Compound  Space group  Theory  Result
La2Pd3AuGa4  P-4m2  r²SCAN  average Bader charge of La 1.62 e; average Bader charge of Pd -0.97 e; average Bader charge of Au -1.00 e; average Bader charge of Ga 0.17 e
Ti4CSb2  Pbam  r²SCAN  average Bader charge of Ti 1.28 e; average Bader charge of C -2.29 e; average Bader charge of Sb -1.41 e
CaRhB  P4/nmm, no. 129  r2SCAN+rVV10  average Bader charge of Ca 1.11 e; average Bader charge of Rh -0.57 e; average Bader charge of B -0.54 e
MnGeO  Pmn21  r²SCAN  average Bader charge of Mn 1.19 e; average Bader charge of Ge 0.13 e; average Bader charge of O -1.32 e
Sr3Rh4Zn2  C2/m, no. 12  r²SCAN  average Bader charge of Sr 1.31 e; average Bader charge of Rh -0.97 e; average Bader charge of Zn -0.02 e
Rb2KSbS4  I-42m  r2SCAN+rVV10  average Bader charge of Rb 0.82 e; average Bader charge of K 0.82 e; average Bader charge of Sb 1.62 e; average Bader charge of S -1.02 e
mullite-type LaMn2O5  -  r2SCAN+U  average Bader charge of La 2.21 e; average Bader charge of Mn 1.90 e; average Bader charge of O -1.20 e
Sr2GaAsN  P21/m  r²SCAN  average Bader charge of Sr 1.41 e; average Bader charge of Ga 0.34 e; average Bader charge of As -1.36 e; average Bader charge of N -1.81 e
CsLi2Cu2Br6  C2/m, no. 12  r2SCAN+U+rVV10  average Bader charge of Cs 0.84 e; average Bader charge of Li 0.91 e; average Bader charge of Cu 0.65 e; average Bader charge of Br -0.66 e
YSc4Ni5  P4/mmm, no. 123  r²SCAN  average Bader charge of Y 1.46 e; average Bader charge of Sc 1.48 e; average Bader charge of Ni -1.48 e
Sr3Ga3Si2  Cmcm  r²SCAN  average Bader charge of Sr 1.34 e; average Bader charge of Ga -0.61 e; average Bader charge of Si -1.09 e
La2Au5Zn3  Ibam, no. 72  r²SCAN  average Bader charge of La 1.69 e; average Bader charge of Au -0.87 e; average Bader charge of Zn 0.32 e
CaMnTi8(PO4)12  R-3  r2SCAN+U  average Bader charge of Ca 1.70 e; average Bader charge of Mn 1.63 e; average Bader charge of Ti 2.51 e; average Bader charge of P 3.91 e; average Bader charge of O -1.47 e
Rb2AgCaI5  Cmc21, no. 36  r2SCAN+rVV10  average Bader charge of Rb 0.83 e; average Bader charge of Ag 0.29 e; average Bader charge of Ca 1.53 e; average Bader charge of I -0.70 e
PdGaGe  F-43m, no. 216  r²SCAN  average Bader charge of Pd -0.77 e; average Bader charge of Ga 0.57 e; average Bader charge of Ge 0.20 e
RbFeNpN3  P-1, no. 2  r²SCAN  average Bader charge of Rb 0.82 e; average Bader charge of Fe 1.21 e; average Bader charge of Np 2.22 e; average Bader charge of N -1.42 e